First-principles data

| Formula | Space group | Method | Theoretical band gap [eV] |
|---|---|---|---|
| MoSi2 | Pnma | BLYP | 0.0 |
| S₂TeTl₆ | P31m | HSE06 | 1.3 |